DFT results

- KTcF5 in C2/c: DFT-r2SCAN Tc NQCC (absolute value) 58.0 MHz, highest Tc NQR frequency 9.60 MHz
- MgIrPdGa in Pmmm: DFT-r2SCAN Pd NQCC (absolute value) 72.1 MHz, highest Pd NQR frequency 20.3 MHz, principal EFG component Vzz at the Ga site -6.28 ×10²¹ V/m², Ga quadrupolar asymmetry parameter ηQ 0.33, Ga NQCC (absolute value) 26.0 MHz, highest Ga NQR frequency 13.2 MHz
- Y₃CuZn₂ in Cmmm: DFT-r2SCAN Zn NQCC (absolute value) 0.364 MHz, highest Zn NQR frequency 0.097 MHz
- Sr₃CuNb₂O₉ in C2/m: r²SCAN+U Nb NQCC (absolute value) 12.7 MHz, highest Nb NQR frequency 2.09 MHz
- BaMnFeAs₂ in I4̄m2: DFT-r2SCAN Mn NQCC (absolute value) 27.8 MHz, highest Mn NQR frequency 8.35 MHz, principal EFG component Vzz at the Fe site 7.97 ×10²¹ V/m², Fe quadrupolar asymmetry parameter ηQ 0.28, principal EFG component Vzz at the As site 5.19 ×10²¹ V/m², As quadrupolar asymmetry parameter ηQ 0.81
- Sr2CoSbO6 in I4/mmm: r²SCAN+U Co NQCC (absolute value) 144 MHz, highest Co NQR frequency 30.9 MHz, principal EFG component Vzz at the Sb site 7.33 ×10²¹ V/m², Sb quadrupolar asymmetry parameter ηQ 0.00, Sb NQCC (absolute value) 96.2 MHz, highest Sb NQR frequency 28.9 MHz
- Cs₂Li₂PaSe₄ in C2/m: r²SCAN+rVV10 Li NQCC (absolute value) 0.048 MHz, highest Li NQR frequency 0.026 MHz
- TiNiGa in P6̄2m: DFT-r2SCAN Ga NQCC (absolute value) 19.1 MHz, highest Ga NQR frequency 9.62 MHz